DFT results

With r2SCAN meta-GGA, we obtain for double perovskite Ca3ReO6 a second-order elastic constant C11 of 206 GPa, a second-order elastic constant C12 of 106 GPa, a second-order elastic constant C13 of 78.7 GPa, a second-order elastic constant C22 of 236 GPa, a second-order elastic constant C23 of 75.0 GPa and a second-order elastic constant C33 of 204 GPa.